Computed values

Within r2SCAN+DMFT at 600 K, V2Ni2O7 in No. 14 is found to have a percentage of magnetic-ion-derived states at the poorer edge of the DMFT gap Eg, reported as 0 if Eg is zero or set by a wide band of 4 %.
Within r2SCAN+DMFT at 600 K with a fixed double counting, SnMn3Nb2 in No. 194 (double counting: fixed, bands: r2scan, kelvin: 600) is found to have a percentage of magnetic-ion-derived states at the poorer edge of the DMFT gap Eg, reported as 0 if Eg is zero or set by a wide band of 0.00 %.
Within PBEsol+DMFT at 600 K with a fixed double counting, Sn9Ni3Co9Zr8Sc in No. 157 (double counting: fixed, bands: pbesol, kelvin: 600) is found to have a percentage of magnetic-ion-derived states at the poorer edge of the DMFT gap Eg, reported as 0 if Eg is zero or set by a wide band of 0.00 %.
Within r2SCAN+DMFT at 600 K with U = 7.5 eV and a fixed double counting, Li4NiCuN2 in P-3m1 (u: 7.5, double counting: fixed, bands: r2scan, kelvin: 600) is found to have a percentage of magnetic-ion-derived states at the poorer edge of the DMFT gap Eg, reported as 0 if Eg is zero or set by a wide band of 0.00 %.